formula & symmetry & theory & result \\
\hline
Cl$_8$CsPu$_2$Tl & P2/m & r2SCAN+rVV10 & Pu–Cl nearest-neighbor distance 2.66 Å; Tl–Cl nearest-neighbor distance 3.18 Å; Cs–Cl nearest-neighbor distance 3.35 Å \\
ScTiFeSi2 & C2/m & DFT-r2SCAN & Fe–Si nearest-neighbor distance 2.23 Å; Ti–Si nearest-neighbor distance 2.65 Å; Sc–Si nearest-neighbor distance 2.68 Å \\
Hg$_2$Na & P6/mmm & DFT-r2SCAN & nearest-neighbour Hg–Hg distance 2.94 Å; nearest-neighbour Na–Na distance 3.25 Å \\
Cu$_6$TaTi$_2$ & P6/mmm & DFT-r2SCAN & nearest-neighbour Cu–Cu distance 2.42 Å; nearest-neighbour Ta–Ta distance 2.56 Å; nearest-neighbour Ti–Ti distance 2.56 Å \\
AsCsH$_2$O$_4$ & Fdd2 & DFT-r2SCAN & H–O nearest-neighbor distance 1.03 Å; As–O nearest-neighbor distance 1.66 Å; Cs–O nearest-neighbor distance 3.07 Å \\
As$_2$S$_3$Sc$_6$Si & C2/m & DFT-r2SCAN & Sc–Si nearest-neighbor distance 2.64 Å; Sc–As nearest-neighbor distance 2.67 Å; Sc–S nearest-neighbor distance 2.67 Å \\
alpha-Al$_3$Y & - & DFT-r2SCAN & nearest-neighbour Al–Al distance 2.73 Å; Y–Al nearest-neighbor distance 3.08 Å \\
C$_4$H$_{14}$Cl$_2$N$_2$S$_2$Te & P-1 & r2SCAN+rVV10 & H–N nearest-neighbor distance 1.03 Å; C–H nearest-neighbor distance 1.09 Å; C–S nearest-neighbor distance 1.83 Å; H–Cl nearest-neighbor distance 2.07 Å; Te–S nearest-neighbor distance 2.40 Å \\
Ge$_3$RuSr & I4mm & DFT-r2SCAN & Ru–Ge nearest-neighbor distance 2.38 Å; Sr–Ge nearest-neighbor distance 3.27 Å \\
Mg$_8$Mn$_3$O$_{11}$ & R-3m & r2SCAN+U & Mg–O nearest-neighbor distance 2.10 Å; Mn–O nearest-neighbor distance 2.20 Å \\
CaPtYZn & Amm2 & DFT-r2SCAN & Pt–Zn nearest-neighbor distance 2.65 Å; Y–Pt nearest-neighbor distance 2.97 Å; Ca–Zn nearest-neighbor distance 3.02 Å \\
Sc2Mo3Ge4 & Pnma & DFT-r2SCAN & Mo–Ge nearest-neighbor distance 2.54 Å; Sc–Ge nearest-neighbor distance 2.74 Å \\
Au$_8$Mg$_3$ & C2/m & DFT-r2SCAN & nearest-neighbour Au–Au distance 2.81 Å; Mg–Au nearest-neighbor distance 2.85 Å \\
Ba$_2$Ga$_7$Zn & P-4m2 & DFT-r2SCAN & nearest-neighbour Ga–Ga distance 2.63 Å; Zn–Ga nearest-neighbor distance 2.65 Å; Ba–Ga nearest-neighbor distance 3.45 Å \\
Al$_3$Ba$_2$Ga$_4$Zn & P-4m2 & DFT-r2SCAN & Ga–Al nearest-neighbor distance 2.66 Å; Zn–Ga nearest-neighbor distance 2.67 Å; Ba–Ga nearest-neighbor distance 3.47 Å \\
Se$_2$SiY$_3$ & Immm & DFT-r2SCAN & Y–Si nearest-neighbor distance 2.83 Å; Y–Se nearest-neighbor distance 2.89 Å \\
Zn2Ti2SnO7 & Cmcm & DFT-r2SCAN & Ti–O nearest-neighbor distance 1.79 Å; Zn–O nearest-neighbor distance 1.95 Å; Sn–O nearest-neighbor distance 2.17 Å \\
Ba3PtBi3 & C2/m & r2SCAN+rVV10 & Pt–Bi nearest-neighbor distance 2.76 Å; nearest-neighbour Bi–Bi distance 3.02 Å; Ba–Bi nearest-neighbor distance 3.45 Å \\
Co$_4$TaTi$_5$ & P4/mmm & DFT-r2SCAN & Ti–Co nearest-neighbor distance 2.58 Å; Ti–Ta nearest-neighbor distance 2.88 Å \\
AmAt$_3$ & R-3 & r2SCAN+rVV10 & Am–At nearest-neighbor distance 3.19 Å \\
B$_4$NiY & Pbam & DFT-r2SCAN & nearest-neighbour B–B distance 1.71 Å; Ni–B nearest-neighbor distance 2.22 Å; Y–B nearest-neighbor distance 2.58 Å \\
Li$_3$N$_4$O$_{12}$Tl & R32 & DFT-r2SCAN & N–O nearest-neighbor distance 1.25 Å; Li–O nearest-neighbor distance 2.04 Å; Tl–O nearest-neighbor distance 2.68 Å \\
CrPtSe$_4$ & C2/m & r2SCAN+rVV10 & Cr–Se nearest-neighbor distance 2.51 Å; Pt–Se nearest-neighbor distance 2.51 Å \\
LaPt$_2$Sb & Pnma & DFT-r2SCAN & Pt–Sb nearest-neighbor distance 2.64 Å; La–Pt nearest-neighbor distance 3.06 Å \\
Cl$_6$CuMnTl & C2 & r2SCAN+U+rVV10 & Cu–Cl nearest-neighbor distance 2.26 Å; Mn–Cl nearest-neighbor distance 2.29 Å; Tl–Cl nearest-neighbor distance 3.07 Å \\
BCuIr$_2$Y & P4/mmm & DFT-r2SCAN & Cu–B nearest-neighbor distance 2.08 Å; Ir–B nearest-neighbor distance 2.09 Å; Y–Ir nearest-neighbor distance 2.95 Å \\
Ba2YV3O8 & Pmmm & r2SCAN+U & V–O nearest-neighbor distance 1.83 Å; Y–O nearest-neighbor distance 2.40 Å; Ba–O nearest-neighbor distance 2.73 Å \\
CdCl$_3$Tl & Pnma & r2SCAN+rVV10 & Cd–Cl nearest-neighbor distance 2.54 Å; Tl–Cl nearest-neighbor distance 3.21 Å \\
Cs$_2$HoS$_4$Tb & P-3m1 & r2SCAN+rVV10 & Ho–S nearest-neighbor distance 2.75 Å; Tb–S nearest-neighbor distance 2.77 Å; Cs–S nearest-neighbor distance 3.45 Å \\
Ag$_3$AuMg & Cmcm & DFT-r2SCAN & nearest-neighbour Ag–Ag distance 2.86 Å; Mg–Au nearest-neighbor distance 2.86 Å \\
Au$_4$BaCa$_3$ & P4/mmm & DFT-r2SCAN & Ca–Au nearest-neighbor distance 3.11 Å; Ba–Au nearest-neighbor distance 3.34 Å \\
Ta5Nb6Mo & Cmmm & DFT-r2SCAN & Nb–Mo nearest-neighbor distance 2.80 Å; Ta–Nb nearest-neighbor distance 2.82 Å \\